Calculated properties

Crystal, Symmetry, Theory, Result
cubic Sr6MnO8, #225, hybrid DFT (HSE06), sizes of the largest moments within atomic spheres (Mn) 2.88 μB
monoclinic Rb2CrSnF6, #12, hybrid DFT (HSE06), sizes of the largest moments within atomic spheres (Cr) 3.14 μB
Ba2Fe3HP6O22, P-1, hybrid DFT (HSE06), sizes of the largest moments within atomic spheres (Fe) 4.09 μB
trigonal K3USi2O8, #164, hybrid DFT (HSE06), sizes of the largest moments within atomic spheres (U) 0.88 μB
trigonal Cs3KCo2Cl8, #164, hybrid DFT (HSE06), sizes of the largest moments within atomic spheres (Co) 2.58 μB
rhombohedral K2AgSn3S8, #160, hybrid DFT (HSE06), sizes of the largest moments within atomic spheres (Ag) 0.23 μB; sizes of the largest moments within atomic spheres (S) 0.12 μB
orthorhombic AgBi2IrO8, #65, hybrid DFT (HSE06), sizes of the largest moments within atomic spheres (Ir) 0.84 μB; sizes of the largest moments within atomic spheres (O) 0.13 μB
MnHCl3, P-1, hybrid DFT (HSE06), sizes of the largest moments within atomic spheres (Mn) 4.46 μB
monoclinic Na3ZnF6, #14, hybrid DFT (HSE06), sizes of the largest moments within atomic spheres (Zn) 0.32 μB; sizes of the largest moments within atomic spheres (F) 0.20 μB
orthorhombic La3YbO4Se3, #38, hybrid DFT (HSE06), sizes of the largest moments within atomic spheres (Yb) 0.98 μB
rhombohedral ordered PaTe0.5S0.5, #166, hybrid DFT (HSE06), sizes of the largest moments within atomic spheres (Pa) 0.86 μB
monoclinic KCeP4O12, #14, hybrid DFT (HSE06), sizes of the largest moments within atomic spheres (Ce) 0.95 μB